Q: What does PET-OMat, harmonic, at constant volume, on a structure that the potential relaxed and DFT didn't give for monoclinic ZrPrCl7 in P21/c?
A: The harmonic vibrational heat capacity at T = 298 K using a machine-learning force field (MLFF) is 211.5 J/(mol K).

Task: estimate the PBEsol+DMFT result for rhombohedral Sn4Rh3 in R-3m.
Answer: γ 13.468 mJ/(mol K²)

Task: estimate the DFT (r2SCAN) result for trigonal SnZr3CN in P-3m1.
Answer: E_hull 43 meV per atom, cohesive energy 6.65 eV atom⁻¹, D(E_F) 0.22 per eV per atom, bare Sommerfeld coefficient 3.06 mJ/(mol K²), mass per unit volume 7.28 g cm⁻³ and formation energy E_f calculated with spin–orbit coupling (SOC) -1.195 eV atom⁻¹

Q: What does DFT (r2SCAN) give for monoclinic PtNi2Ti3 in P2/m?
A: The E_hull is 60 meV per atom, the cohesive energy is 5.41 eV atom⁻¹, the D(E_F) is 0.81 per eV per atom, the bare Sommerfeld coefficient is 11.46 mJ/(mol K²), the mass per unit volume is 8.97 g cm⁻³ and the formation energy E_f calculated with spin–orbit coupling (SOC) is -0.571 eV atom⁻¹.

Q: What does DFT (r2SCAN) give for orthorhombic Mn4Ti3P4 in Immm?
A: The E_hull is 84 meV per atom, the cohesive energy is 4.57 eV atom⁻¹, the D(E_F) is 0.56 per eV per atom, the bare Sommerfeld coefficient is 14.5 mJ/(mol K²) and the mass per unit volume is 5.62 g cm⁻³.

Task: estimate the DFT (r2SCAN) result for monoclinic PtMgBi2O6 in P21/c.
Answer: heat capacity C_v at 50 K 40 J/(mol K), heat capacity C_v at 100 K 89 J/(mol K), heat capacity C_v at 200 K 163 J/(mol K), heat capacity C_v at 298 K 200 J/(mol K), heat capacity C_v at 600 K 235 J/(mol K) and heat capacity C_v at 1000 K 244 J/(mol K)

Q: What does r2SCAN+rVV10 give for AgBi2SnSe5 in Cmc21?
A: The E_hull is 90 meV per atom, the cohesive energy is 3.12 eV atom⁻¹, the D(E_F) is 0.25 per eV per atom, the bare Sommerfeld coefficient is 5.22 mJ/(mol K²), the mass per unit volume is 7.10 g cm⁻³ and the formation energy E_f calculated with spin–orbit coupling (SOC) is -0.260 eV atom⁻¹.

Q: What does DFT (r2SCAN) give for monoclinic ZrScS3 in P21/m?
A: The E_hull is 70 meV per atom, the cohesive energy is 5.68 eV atom⁻¹, the D(E_F) is 0.58 per eV per atom, the bare Sommerfeld coefficient is 6.80 mJ/(mol K²) and the mass per unit volume is 3.61 g cm⁻³.

Task: estimate the PBEsol+DMFT result for cubic SnPd3 in Fm-3m (keeping the Li3Sn lattice).
Answer: γ 3.784 mJ/(mol K²)

Task: estimate the PBEsol+DMFT result for cubic AgCu4Pd in F-43m.
Answer: γ 6.108 mJ/(mol K²)

Q: What does DFT (r2SCAN) give for Y5Rh4Ga in P4/mmm?
A: The E_hull is 25 meV per atom, the cohesive energy is 5.35 eV atom⁻¹, the D(E_F) is 0.44 per eV per atom, the bare Sommerfeld coefficient is 10.5 mJ/(mol K²) and the mass per unit volume is 7.49 g cm⁻³.

Q: What does DFT (r2SCAN) give for tetragonal Pd3NiS4 in P42/m?
A: The vibrational contribution to the entropy at 50 K is 16.0 J/(mol K), the vibrational contribution to the entropy at 100 K is 58.4 J/(mol K), the vibrational contribution to the entropy at 200 K is 142.4 J/(mol K), the vibrational contribution to the entropy at 298 K is 208.0 J/(mol K), the vibrational contribution to the entropy at 600 K is 338.4 J/(mol K) and the vibrational contribution to the entropy at 1000 K is 437.6 J/(mol K).

Task: estimate the DFT (r2SCAN) result for rhombohedral gadolinium aluminium borate (GdAl3(BO3)4) in R32.
Answer: heat capacity C_v at 50 K 22 J/(mol K), heat capacity C_v at 100 K 80 J/(mol K), heat capacity C_v at 200 K 206 J/(mol K), heat capacity C_v at 298 K 292 J/(mol K), heat capacity C_v at 600 K 414 J/(mol K) and heat capacity C_v at 1000 K 462 J/(mol K)

Task: estimate the DFT (r2SCAN) result for Cu2S in P43212.
Answer: vibrational contribution to the entropy at 50 K 12.9 J/(mol K), vibrational contribution to the entropy at 100 K 38.1 J/(mol K), vibrational contribution to the entropy at 200 K 77.7 J/(mol K), vibrational contribution to the entropy at 298 K 104.4 J/(mol K), vibrational contribution to the entropy at 600 K 154.8 J/(mol K) and vibrational contribution to the entropy at 1000 K 192.6 J/(mol K)
Measurements on Cu2S (α) find a standard entropy of 121 J/(mol K) (298.15 K).

Q: What does r2SCAN+rVV10 give for orthorhombic Ba8As2P3 in Cmmm?
A: The E_hull is 45 meV per atom, the cohesive energy is 3.87 eV atom⁻¹, the D(E_F) is 0.19 per eV per atom, the bare Sommerfeld coefficient is 5.9 mJ/(mol K²) and the mass per unit volume is 4.65 g cm⁻³.

Q: What does r2SCAN+U give for orthorhombic MoAlO4 in Cmmm?
A: The vibrational contribution to the entropy at 50 K is 2.4 J/(mol K), the vibrational contribution to the entropy at 100 K is 13.8 J/(mol K), the vibrational contribution to the entropy at 200 K is 49.8 J/(mol K), the vibrational contribution to the entropy at 298 K is 86.4 J/(mol K), the vibrational contribution to the entropy at 600 K is 171.6 J/(mol K) and the vibrational contribution to the entropy at 1000 K is 243.6 J/(mol K).